Calculated properties

With PBEsol+DMFT, we obtain for Cr5Al (space group #123) a γ of 34.836 mJ/(mol K²).

Calculations on LaFeCN (space group P4/nmm) with PBEsol+DMFT yield a γ of 4.680 mJ/(mol K²).

With PBEsol+DMFT, we obtain for Hf3NiP (space group #63) a γ of 5.735 mJ/(mol K²).

With PBEsol+DMFT, we obtain for La2CoNiSe6 (space group #148) a γ of 24.89 mJ/(mol K²).

Calculations on PrRuSi (space group #129) with PBEsol+DMFT yield a γ of 5.598 mJ/(mol K²).

With PBEsol+DMFT, we obtain for ordered Ti0.5Zr0.5WN2 (space group #38) (constrained to the TiNbW2N4 lattice) a γ of 1.688 mJ/(mol K²).

With PBEsol+DMFT, we obtain for TiCrP8 (space group #5) a γ of 19.62 mJ/(mol K²).

Calculations on HfCo2Ga5 (space group #139) with PBEsol+DMFT yield a γ of 14.328 mJ/(mol K²).

With PBEsol+DMFT, we obtain for Cu7Ru (space group #225) a γ of 14.408 mJ/(mol K²).

With PBEsol+DMFT, we obtain for TaTiSi4 (space group F222) a γ of 3.414 mJ/(mol K²).

Calculations on Co2Pt2Ni3 (space group #12) (uniaxial [010] strain of +0.8%) with PBEsol+DMFT yield a γ of 106.75 mJ/(mol K²).

With PBEsol+DMFT, we obtain for BaNiSnGe2 (space group I4mm) a γ of 5.005 mJ/(mol K²).

Calculations on ReWCr10 (space group #12) with PBEsol+DMFT yield a γ of 26.48 mJ/(mol K²).

Calculations on VTiSi4 (space group #22) with PBEsol+DMFT yield a γ of 5.712 mJ/(mol K²).

Experiment gives CoSi2 (Fm-3m) a Sommerfeld coefficient of 3.69 mJ/(mol K²) (low-temperature specific heat). With PBEsol+DMFT, we obtain for fluorite-type CoSi2 (space group Fm-3m) a γ of 2.559 mJ/(mol K²).

With PBEsol+DMFT, we obtain for the (111) surface of Ni8N (space group Fm-3m) (8.2 Å film) a γ of 115.29 mJ/(mol K²).

With PBEsol+DMFT, we obtain for TaMn2Ge (space group Fm-3m) a γ of 20.056 mJ/(mol K²).

Calculations on VTiSn2C4 (space group #156) with PBEsol+DMFT yield a γ of 8.232 mJ/(mol K²).

Calculations on SnFe3Ge2 (space group #191) (under uniaxial strain of -1.5% in the [11-20] direction, other dimensions fixed) with PBEsol+DMFT yield a γ of 133.86 mJ/(mol K²).

Calculations on Ti2CoZn (space group P4/mmm) with PBEsol+DMFT yield a γ of 11.352 mJ/(mol K²).

With PBEsol+DMFT, we obtain for BaRhPdSb2 (space group #129) a γ of 6.650 mJ/(mol K²).

With PBEsol+DMFT, we obtain for CoCuSn (space group I4mm) (at 8 GPa) a γ of 18.900 mJ/(mol K²).

With PBEsol+DMFT, we obtain for PdAu4In (space group P-1) a γ of 4.704 mJ/(mol K²).

Calculations on TiNb2Si3Ge3 (space group C2) with PBEsol+DMFT yield a γ of 5.724 mJ/(mol K²).

With PBEsol+DMFT, we obtain for HfTiBS (space group #186) a γ of 4.560 mJ/(mol K²).

With PBEsol+DMFT, we obtain for Ru2Ga3 (space group I4/mmm) a γ of 4.580 mJ/(mol K²).

Calculations on FeNi5B4 (space group #12) with PBEsol+DMFT yield a γ of 37.95 mJ/(mol K²).

With PBEsol+DMFT, we obtain for VCo4Ga3 (space group Cmmm) (Cmmm order with 33% unlike pairs) a γ of 38.616 mJ/(mol K²).

Calculations on WTiN (space group #10) with PBEsol+DMFT yield a γ of 4.098 mJ/(mol K²).

Calculations on CoRuPd2Si2 (space group #115) with PBEsol+DMFT yield a γ of 31.716 mJ/(mol K²).

With PBEsol+DMFT, we obtain for Ti2CoGa (space group F-43m) a γ of 42.92 mJ/(mol K²).

With PBEsol+DMFT, we obtain for ordered Hf1.5Ti0.5O (space group #12) (constrained to the Hf3ZrO2 lattice) a γ of 2.658 mJ/(mol K²).